Computed values

Formula; Space group; Theory; Result
tetragonal Zr₂Cu; -; DFT-PBE; "volume of the conventional unit cell (Z = 2) 116.9 Å³; volume per atom 19.49 Å³"
orthorhombic Nd(SeO₃)Cl; Pnma, orthorhombic; DFT-r2SCAN; "conventional cell volume (Z = 8) 815.5 Å³; volume per atom 16.99 Å³"
cubic ZrO2; Fm-3m; DFT-PBEsol; cell volume (Z = 4) 130.1 Å³
orthorhombic Hf₂HgN; Cmcm, orthorhombic; DFT-r2SCAN; "cell volume V (Z = 4) 260.0 Å³; volume per atom 16.25 Å³"
orthorhombic SiO₂ (silicon(IV) oxide); Ama2, orthorhombic; Vashishta (force field); cell volume V (24 atoms) 350.0 Å³
orthorhombic ZnCdAs₄; F222, orthorhombic; DFT-PBEsol; "cell volume V 544.7 Å³; number of formula units Z 4"
trigonal Na₂ThBr₆; P3̄1m, trigonal; r²SCAN+D3(BJ)-ATM; unit cell volume (9 atoms) 299.5 Å³
trigonal Na₂ThAs₂; P3̄m1, trigonal; DFT-r2SCAN; "unit cell volume (5 atoms) 131.9 Å³; volume per atom 26.38 Å³"
hexagonal HfOsAs; P6̄2m, hexagonal; DFT-r2SCAN; volume of the conventional unit cell (Z = 3) 146.2 Å³
Hf2CBi; P63/mmc; DFT-PBEsol; unit cell volume (8 atoms) 141.7 Å³
orthorhombic ZnGeF₆ (zinc fluorogermanate); Pnn2, orthorhombic; DFT-HSE06; volume of the unit cell (16 atoms) 215.7 Å³
trigonal Si₇Ge₉; P3m1, trigonal; GFN1-xTB (tight binding); "unit cell volume 372.5 Å³; number of formula units Z 1; volume per atom 23.28 Å³"
Ga3AlP2As2; Fmm2; GFN1-xTB (tight binding); "cell volume V 726.4 Å³; number of atoms in the cell 32"
hexagonal Ta₂Te₃S; P6̄m2, hexagonal; r²SCAN+rVV10; "unit-cell volume 303.6 Å³; number of formula units Z 2"
orthorhombic Zr₂TaWSi₂; Pmn2₁, orthorhombic; MACE-MPA-0 (machine-learned potential); "cell volume V (12 atoms) 208.3 Å³; volume per atom 17.36 Å³"
orthorhombic Ta₂O₅ (ditantalum pentoxide); Pbam, orthorhombic; vdW-DF2; "cell volume 243.0 Å³; number of formula units Z 2; volume per atom 17.36 Å³"